Calculated properties

| crystal | symmetry | functional | result |
|---|---|---|---|
| B46C13 | P1, No. 1 | r²SCAN | unit-cell volume 420.7 Å³; number of atoms in the cell 59 |
| C40 CrSi2 | P6222, No. 180 | r²SCAN | unit-cell volume (9 atoms) 104.3 Å³ |
| CsBaCl3 | Pnma, No. 62 | r2SCAN+rVV10 | unit-cell volume (Z = 4) 703.6 Å³ |
| NbFeAl | Cmcm, No. 63 | r²SCAN | unit-cell volume (24 atoms) 348.5 Å³ |
| Cs2KAu3As2 | R-3m, No. 166 | r2SCAN+rVV10 | unit-cell volume (hexagonal axes) 757.2 Å³; number of formula units Z 3 |
| Mo3Mn3IrAu | Pm, No. 6 | GGA-PBE | unit-cell volume (Z = 1) 112.5 Å³; volume per atom 14.06 Å³ |
| TbZrNiSb4 | Pmm2, No. 25 | r²SCAN | unit-cell volume (Z = 1) 165.5 Å³ |
| WPt5 | P-62m, No. 189 | HSE | unit-cell volume 90.62 Å³; number of atoms in the cell 6 |
| Y3ScZn | Cmcm, No. 63 | r²SCAN | unit-cell volume 543.2 Å³; number of formula units Z 4; volume per atom 27.16 Å³ |
| Cu2MgSe2 | R-3m, No. 166 | r²SCAN | unit-cell volume (hexagonal axes, 15 atoms) 269.8 Å³; volume per atom 17.99 Å³ |
| Ga2SeS | R3m, No. 160 | SevenNet-0+D3(BJ) (machine-learned potential) | unit-cell volume (hexagonal axes) 275.1 Å³; number of formula units Z 3 |
| BaCaAuP | F-43m | SevenNet-l3i5 (machine-learned potential) | unit-cell volume (Z = 4) 438.9 Å³ |